DFT results

Ag2BeS4Sn (space group I-4, tetragonal), substitutional Sr on the Ag site, position 2a, x/a = 0, y/b = 0, z/c = 0 by r²SCAN with HSE06 band edges (remark: further charges may be stable) → transition level above valence band (+1/-1) 1.81 eV, transition level below conduction band (+1/-1) 0.27 eV
Pd4Si, thin film exposing the (101) face, about 9 Å thick, with silver in place of the outermost palladium by DFT-r2SCAN → calculated band gap 0.00 eV
half-Heusler HfIrSb (space group F-43m) by DFT-r2SCAN → electronic permittivity 14.3, ionic permittivity 5.78, refractive index 3.78, birefringence 0.000, reflectance below the gap 0.338, electronic polarisability 12.2 Å³ per formula unit
GeLuS3Tl (space group P2_1/m, monoclinic) by r²SCAN+rVV10 → energy above hull 33 meV/atom, cohesive energy 4.57 eV/atom, density 5.98 g/cm³, formation energy with spin-orbit coupling -1.171 eV/atom
Be2F8NaTl3 (space group P-3m1, trigonal) by r²SCAN shifted to the HSE06 gap → refractive index at 589 nm (across c) 1.74, refractive index at 589 nm (along c) 1.73
B2BaO7Sc2 (space group R32, rhombohedral) by DFT-r2SCAN → static permittivity 6.4
PdSb2Tb (space group P4/nmm, tetragonal) by DFT-r2SCAN → density 8.99 g/cm³, energy above competing phases 65 meV/atom, states at Fermi level 0.55 per eV per atom
AlCa2GaO5 (space group Ima2, orthorhombic), T/K = 600 by DFT-r2SCAN → lattice thermal conductivity 3.2 W/(m K), isotopically pure lattice thermal conductivity 3.2 W/(m K), lattice thermal conductivity in 100 nm grains 2.7 W/(m K), lattice thermal diffusivity 0.95 mm²/s, isochoric heat capacity 3.32 MJ/(m³ K), heat capacity weighted anharmonic linewidth percent of frequency 6.6
Ag2GeS3 (space group Cc, monoclinic), (010) facet, top layer Ag, then S, from the bulk band edges by DFT-HSE06 → surface electron affinity 4.59 eV
Cu2Se2SiTe2Zn (space group Fmm2, orthorhombic), valence-band holes by r²SCAN + spin-orbit coupling (remark: The undoped crystal's own electrons and holes change the coefficient by 10 μV/K or more up to 10¹⁹ per cm³ at 600 K and up to 10¹⁹ at 900 K, and the second set's often at heavier doping and lower temperature too. Those values, of which some even have their sign reversed, hang on the gap, and on giving electrons and holes the same relaxation time. r2SCAN usually makes a gap too narrow. HSE06 gives these bands a gap of 0.85 eV) → highest power factor over relaxation time (with a coefficient of at least 100 microvolt per K, 300 K) 7.7 ×10¹⁰ W/(m K² s)
Bi5O7I (space group C2/m) by r²SCAN+rVV10 → mean electron mass 1.10 electron masses
CoGe2RhV2 (space group Pm, monoclinic) by DFT-r2SCAN → elastic constant (C11) 299 GPa, elastic constant (C12) 139 GPa, elastic constant (C13) 129 GPa, elastic constant (C22) 293 GPa, elastic constant (C23) 129 GPa, elastic constant (C33) 312 GPa